DFT results

Task: estimate the r2SCAN result for Zr2FeRu (Fm-3m).
Answer: largest spin magnetic moment in an atom-centered sphere 1.50 μ_B

Q: What does r2SCAN+U give for Rb2NpI2Br4 (I4/mmm)?
A: The magnetization M is 0.00 Bohr magnetons per atom.

Q: What does PET-MAD-S 1.6 (machine-learned potential) give for Mg2Cu3Sb (P-3m1)?
A: The mean atomic volume is 15.9 A^3/atom.

Q: What does r2SCAN+rVV10 give for SrPb3Se4 (I4/mmm)?
A: The E_f is -1.10 eV atom⁻¹.

Q: What does r2SCAN+rVV10 give for the TiRe (100) [Pm-3m]/SrMg (100) [Pm-3m] interface?
A: The work per unit area to separate the interface into two free surfaces is 3.19 J/m², the closest atomic contact across the interface is 2.65 Å and the contact potential across the interface is 1.38 eV.

Task: estimate the r2SCAN result for BiZrTaO6 (P-31c).
Answer: low-frequency dielectric constant 110.0

Task: estimate the r2SCAN result for GdGaO3 (R-3c).
Answer: Gd 5d PDOS per atom integrated over occupied states 1.2, occupied Gd 5d band centre relative to the VBM -2.36 eV, Gd 4f PDOS per atom integrated over occupied states 7.1, occupied Gd 4f band centre relative to the VBM -2.56 eV, Ga 4s PDOS per atom integrated over occupied states 0.5 and occupied Ga 4s band centre relative to the VBM -5.82 eV

Q: What does r2SCAN give for MnFeCo2 (P4/mmm)?
A: The mean atomic volume is 11.5 A^3/atom.

Task: estimate the r2SCAN result for AcCuIO6 (C2).
Answer: electron effective mass for density of states calculations 8.6 m0, conduction band effective density of states N_c at room temperature 6.3e+20 cm^-3, separation between the lowest conduction band and the next one of the same spin 1.37 eV, spin splitting between the conduction band edges 0.71 eV, valence-band hole effective mass 9.2 m0 and hole DOS effective mass 6.4 m0

Q: What does r2SCAN+rVV10 give for AgBiNpS4 (Imma)?
A: The hole effective mass along the c axis is 0.61 m0, the hole mass along the b-axis is 0.69 m0 and the hole mass along the a-axis is 1.0 m0.

Task: estimate the HSE06 result for the (11-20) surface of CoSc7I12 (R-3) (ending in I over I, I and Sc, from the bulk band edges).
Answer: surface ionization potential (IP) 4.63 eV

Task: estimate the r2SCAN result for Y2Ni12As7 (P-6).
Answer: E_f -0.55 eV atom⁻¹